When W2N (P-3m1) is calculated with DFT-PBE, the unit cell volume (3 atoms) is 37.35 Å³.
When tetragonal γ-LiAlO2 is calculated with r2SCAN+D3, the unit cell volume (16 atoms) is 163.8 Å³ and the volume per atom is 10.24 Å³.
When CsCu4Se3 (P4/mmm) is calculated with DFT-r2SCAN, the unit-cell volume (8 atoms) is 168.9 Å³ and the volume per atom is 21.11 Å³.
We ran DFT-r2SCAN on ScCoBC (Pmm2) and found that its unit cell volume is 265.2 Å³ and its number of formula units Z is 6.
When InGaZnO4 (R3m) is calculated with AM05, the unit cell volume (hexagonal axes, 21 atoms) is 245.9 Å³.
When γ-CuBr (F-43m) is calculated with DFT-r2SCAN, the unit cell volume is 181.1 Å³ and the number of atoms in the cell is 8.
When Cu2VTe2 (R-3m) is calculated with HSE06+D3, the volume of the conventional unit cell (hexagonal axes) is 293.4 Å³ and the number of formula units Z is 3.
When Hg2Zn3S2Te3 (R3m) is calculated with Stillinger-Weber (force field), the volume of the unit cell (hexagonal axes, 30 atoms) is 800.1 Å³.
When CaTaO3 (Imma) is calculated with GAM, the unit-cell volume is 254.3 Å³ and the number of atoms in the cell is 20.
We ran r2SCAN+U on BaNiF4 (Cmc21) and found that its unit cell volume is 349.2 Å³ and its number of atoms in the cell is 24.
When Ba2MoO5 (I4mm) is calculated with DFT-HSE06, the conventional cell volume (16 atoms) is 300.8 Å³.
We ran OFR2 on Zr2PtPdGa2 (P-6m2) and found that its conventional cell volume (Z = 1) is 100.4 Å³.
We ran AM05 on Rb2MgFeH6 (P-3m1) and found that its unit cell volume is 151.8 Å³ and its number of atoms in the cell is 10.
We ran DFT-PBEsol on CuAu-ordered GaAlN2 (P-4m2) and found that its volume of the conventional unit cell is 43.68 Å³ and its number of formula units Z is 1.
When C13H9BF2N2S (Cc) is calculated with r2SCAN+rVV10, the cell volume V is 1148 Å³, the number of atoms in the cell is 112 and the volume per atom is 10.25 Å³.
We ran r2SCAN+D4+SOC on Rb2SrCdSb2 (P-4m2) and found that its unit cell volume is 232.2 Å³ and its number of formula units Z is 1.
When SnCd4Se2Te3 (R3m) is calculated with DFT-r2SCAN, the cell volume (hexagonal axes, 30 atoms) is 799.7 Å³.
We ran DFT-PBEsol on Pt3B2 (R-3c) and found that its conventional cell volume (hexagonal axes) is 362.6 Å³ and its number of atoms in the cell is 30.
When Sc2Hf3Ge4 (P21/c) is calculated with DFT-r2SCAN, the volume of the conventional unit cell is 344.9 Å³, the number of atoms in the cell is 18 and the volume per atom is 19.16 Å³.
We ran DFT-PBEsol on Ba4Tl3InBi3As (Cm) and found that its volume of the conventional unit cell is 889.6 Å³, its number of atoms in the cell is 24 and its volume per atom is 37.07 Å³.
When Rb3Na2RhF9 (P-3m1) is calculated with DFT-r2SCAN, the cell volume (Z = 1) is 242.1 Å³.
When CrPSe3 (P21/m) is calculated with r2SCAN+rVV10, the unit cell volume (20 atoms) is 447.4 Å³ and the volume per atom is 22.37 Å³.
We ran r2SCAN+U on Ca8PbCu7F32 (Cmmm) and found that its unit cell volume is 1240 Å³, its number of formula units Z is 2 and its volume per atom is 12.92 Å³.
When Pb2Sn2Se3Te (Cm) is calculated with DFT (LDA), the conventional cell volume is 441.1 Å³, the number of formula units Z is 2 and the volume per atom is 27.57 Å³.
When Zr6PdZn (Pm-3) is calculated with DFT-PBEsol, the volume of the unit cell is 158.6 Å³ and the number of atoms in the cell is 8.
When Li5NCl2 (R-3m) is calculated with DFT-r2SCAN, the conventional cell volume (hexagonal axes) is 324.5 Å³ and the number of formula units Z is 3.
When wurtzite BP (P63mc) is calculated with DFT (LDA), the volume of the conventional unit cell is 45.36 Å³, the number of formula units Z is 2 and the volume per atom is 11.34 Å³.
We ran DFT-PBEsol on RhCu3 (Cmmm) and found that its volume of the unit cell (8 atoms) is 96.33 Å³ and its volume per atom is 12.04 Å³.
When antiperovskite La3AlC is calculated with TPSS, the cell volume (Z = 1) is 139.8 Å³.
We ran r2SCAN+rVV10 on Mg2GaSbO6 (R3) and found that its volume of the unit cell (hexagonal axes) is 313.5 Å³ and its number of formula units Z is 3.
When SrHf5 (P2/m) is calculated with DFT-r2SCAN, the unit cell volume is 151.3 Å³ and the number of formula units Z is 1.
We ran DFT-r2SCAN on NdCoC2 (Cc) and found that its unit cell volume is 206.4 Å³ and its number of atoms in the cell is 16.